DFT results

Formula, Symmetry, Method, Remark, Result
Li2W2O7, P-1, r²SCAN with HSE06 band edges, -, p-type doping limit above the VBM 2.23 eV
SrY2O4, Fd-3m, r²SCAN with HSE06 band edges, -, p-type doping limit above the VBM 1.45 eV; n-type doping limit below the CBM 0.20 eV
Ca6GaN5, P6_3/mcm, r²SCAN with HSE06 band edges, -, p-type doping limit above the VBM 0.77 eV; n-type doping limit below the CBM -0.98 eV
kiddcreekite Cu6SnWS8, -, r²SCAN with HSE06 band edges, -, p-type doping limit above the VBM -0.16 eV; n-type doping limit below the CBM -0.15 eV
antifluorite Ca2Ge, -, r²SCAN with HSE06 band edges, -, p-type doping limit above the VBM 0.28 eV; n-type doping limit below the CBM -1.11 eV
SrZn2(AsO4)2, P2_1/c, r²SCAN with HSE06 band edges, only lower bounds, p-type doping limit above the VBM 1.84 eV; n-type doping limit below the CBM 0.44 eV
ordered Sr0.5Ca0.5O, I4_1/amd, r²SCAN with HSE06 band edges, only lower bounds, p-type doping limit above the VBM 0.19 eV; n-type doping limit below the CBM -0.02 eV
CaIn2O4, Fd-3m, r²SCAN with HSE06 band edges, -, p-type doping limit above the VBM 1.97 eV; n-type doping limit below the CBM -0.39 eV